Calculated properties

Within DFT-r2SCAN, Co3PdSb12 [R-3, #148] is found to have a bulk modulus B of 87 GPa. Experimentally, Ru (P63/mmc) has a thermal conductivity of 1.17 W/(cm K) (hcp, 298 K). hcp elemental ruthenium (for T = 300 K) was studied in DFT-r2SCAN (remark: metallic, and in good metals electrons carry most of the heat; the lattice part leaves out scattering by electrons, so may be too high), where its phonon thermal conductivity equals 57 W/m·K, its lattice thermal conductivity without isotope scattering equals 110 W/m·K, its lattice contribution to the thermal conductivity with 100 nm grains equals 35 W/m·K, its thermal diffusivity α (lattice only) equals 20 mm²/s, its C_V per unit volume equals 2.84 MJ/(m³ K) and its heat-capacity-weighted anharmonic linewidth-to-frequency ratio in percent equals 0.17. Within DFT-r2SCAN, Mg4AgGa3 [Pmma] is found to have a density of states at the Fermi energy of 0.29 per eV per atom. ordered Na0.5Li0.5AuPbTe2 [P2, #3] was studied in PET-MAD-S 1.6 (machine-learned potential), where its bulk modulus B equals 26 GPa. Sc5Ga5Al2 [C2/m, #12] was studied in DFT-r2SCAN, where its PDOS(E_F) of scandium 3d orbitals per eV per atom of Sc equals 0.71, its PDOS(E_F) of gallium 4s orbitals per eV per atom of Ga equals 0.023, its PDOS(E_F) of gallium 4p orbitals per eV per atom of Ga equals 0.22 and its PDOS(E_F) of aluminum 3p orbitals per eV per atom of Al equals 0.22. Within DFT-r2SCAN, LiNb2O5 [Cmcm] is found to have a spectral position of the reflectivity minimum of 520 nm and a reflectance at the local minimum of the reflection spectrum of 6 %. Hf-terminated aluminium diboride-structured HfB2(0001) covered by Ca(001) was studied in r2SCAN+rVV10, where its interfacial work of separation equals 1.96 J/m2, its work of adhesion (capped at twice the metal surface energy) equals 1.10 J/m2, its Young's contact angle equals 0 ° and its separation between the metal and substrate slabs equals 2.96 angstrom. Within r2SCAN+SOC, NaAgZn2Br6 [C2/c, #15] is found to have a valence-band spin splitting of 0.00 meV, a valence-band spin-splitting constant of 0.00 eV Å, a spin splitting Δ_CB of 0.00 meV and a spin-splitting parameter α of the conduction band of 0.00 eV Å. Within DFT (LDA), ordered Rb0.8K0.2H [R-3m, #166] is found to have a second-order elastic constant C33 of 28.42 GPa, a second-order elastic constant C44 of 13.85 GPa, an isotropic Poisson ratio (VRH) of 0.220, a longitudinal wave speed c_L in a polycrystal of 3.361 km/s, a transverse elastic wave velocity in the polycrystal of 2.014 km/s and a Debye temperature from elastic wave velocities of 231.1 K. Mg2YNbO6 [R3] (on the lattice of Mg2ScNbO6) was studied in DFT-r2SCAN, where its min. optical phonon freq. at Γ (imag. as negative) equals 180.8 cm^-1, its average ε_∞ equals 4.051, its directionally averaged long-wavelength refractive index equals 2.013 and its double refraction (n_e − n_o) equals -0.049. Within r2SCAN+rVV10, I4/mmm In(110) on I-43d Cu15Si4(100) is found to have an interfacial work of separation of 1.97 J/m2, a minimum distance across the interface d_min of 2.59 angstrom and a work function difference (In minus Cu15Si4) of -0.581 eV. Within r2SCAN+rVV10, 3BS (Pb4O2(SO4)(OH)2) is found to have an elastic tensor component C45 of 1.5 GPa, an elastic tensor component C46 of -0.9 GPa and an elastic tensor component C56 of 2.1 GPa. Ga substituting for Mg in MgZnS2 [P-4m2] (1 in 8) was studied in DFT (LDA), where its total spin magnetic moment of the cell equals 0.926 μ_B and its largest atomic spin magnetic moment equals 0.346 μ_B. NaPbMgCl6 [P-31c, #163] was studied in DFT-HSE06, where its largest unsigned sphere-projected magnetic moment among lead sites equals 0.20 μ_B and its largest unsigned sphere-projected magnetic moment among chlorine sites equals 0.11 μ_B. Within DFT-r2SCAN, La2Pt3 [Fdd2, #43] is found to have a mean La Bader volume of 20.5 Å³ and a mean Pt Bader volume of 23.7 Å³. When PbMo6S8 (R-3) is measured, the density is 6.18 g/cm³ (Chevrel). Within DFT-r2SCAN, PbMo6S8 (lead molybdenum sulfide) [R-3, #148] is found to have a theoretical density of 5.99 g cm⁻³, an energy above the convex hull of competing phases of -14 meV per atom, an E_coh of 4.81 eV/atom and an electronic density of states at the Fermi level N(E_F) of 0.54 per eV per atom.